DFT (LDA) predicts that SnC5Si2 in Amm2 has a D(E) averaged from about 0.2 eV below to about 0.2 eV above E$_{F}$ of 0.201 states/eV per atom.
DFT-r2SCAN predicts that Al$_{4}$BiGaP$_{4}$ in No. 160 has a D(E) averaged from about 0.2 eV below to about 0.2 eV above E$_{F}$ of 0.078 states/eV per atom.
TPSS predicts that Ir$_{3}$V in No. 59 has a D(E) averaged from about 0.2 eV below to about 0.2 eV above E$_{F}$ of 0.576 states/eV per atom.
TM gives FeGa$_{5}$Sc in No. 123 a D(E) averaged from about 0.2 eV below to about 0.2 eV above E$_{F}$ of 0.430 states/eV per atom.
DFT (LDA) predicts that Ga2SeTe2 in R-3m has a D(E) averaged from about 0.2 eV below to about 0.2 eV above E$_{F}$ of 0.415 states/eV per atom.
OFR2 predicts that C$_{4}$Nb$_{2}$TaTi in No. 25 has a D(E) averaged from about 0.2 eV below to about 0.2 eV above E$_{F}$ of 0.345 states/eV per atom.
MGGAC gives the AlNi$_{2}$Ta (110) surface in No. 225 (d$_{slab}$ = 10.5 Å) a D(E) averaged from about 0.2 eV below to about 0.2 eV above E$_{F}$ of 0.581 states/eV per atom.
mBEEF predicts that Ni2In3 in P-3m1 (+1.6% uniaxial strain along [11-20], other dimensions held) has a D(E) averaged from about 0.2 eV below to about 0.2 eV above E$_{F}$ of 0.321 states/eV per atom.
WC predicts that SrCaN4 in C2 (-1% uniaxial strain along [010]) has a D(E) averaged from about 0.2 eV below to about 0.2 eV above E$_{F}$ of 0.436 states/eV per atom, an E$_{strain}$ of 0.179 meV/atom and a longitudinal stress in uniaxial tension (+) or compression (−) of -0.513 GPa.
DFT-r2SCAN predicts that PtZn$_{7}$ in No. 225 (+1.5% equibiaxial strain in (110), other strain components zero) has a D(E) averaged from about 0.2 eV below to about 0.2 eV above E$_{F}$ of 0.228 states/eV per atom and an avg. in-plane stress (+ = tension) of 3.755 GPa.
DFT-PBEsol gives Ca$_{2}$N$_{2}$S in No. 15 (under 8 GPa pressure) a D(E) averaged from about 0.2 eV below to about 0.2 eV above E$_{F}$ of 0.502 states/eV per atom.
DFT-PBEsol predicts that AgAsSe in P-3m1 has a D(E) averaged from about 0.2 eV below to about 0.2 eV above E$_{F}$ of 0.382 states/eV per atom, a C11 of 53.55 GPa, a C12 of 61.02 GPa, a C13 of 51.90 GPa, a C33 of 99.71 GPa and a C44 of 15.39 GPa.